DFT results

Compound	Space group	Theory	Remark	B/G ratio	Longitudinal speed of sound [km s⁻¹]	Speed of sound (transverse waves) [km s⁻¹]	Mean sound speed [km s⁻¹]	TD [K]	Amorphous limit of the lattice thermal conductivity [W/(m·K)]
orthorhombic SrCd2	Imma	r2SCAN	metallic, and in good metals electrons carry most of the heat	2.34	3.07	1.60	1.79	174	0.37
monoclinic ordered CuGaSe1.5S0.5	C2	r2SCAN	-	2.17	4.73	2.53	2.82	305	0.72